RbAgHfTe3 in #11 | PBE | crystallographic density Dx: 6.21 g/cc | formation energy with respect to competing phases: -34 meV/atom | cohesion energy: 3.60 eV per atom
Lu2AgCuTe4 in #156 | r2SCAN+rVV10 (remark: without LO-TO splitting) | maximum zone-center phonon frequency (no LO-TO splitting): 181 cm^-1